Calculated properties

Within r2SCAN meta-GGA, alpha-N$_5$P$_3$ (No. 15) is found to have a largest component of the Pockels tensor of 0.00 pm/V, a maximum n³r of 0.00 pm/V and a maximum electro-optic figure of merit n³r/ε (ε along the field) of 0.00 pm/V.